Computed values

Crystal, Space group, Theory, Hole effective mass (harmonic mean over directions) [m0]
SrPbMo2O8, "I-4, No. 82", DFT-PBEsol, 1.973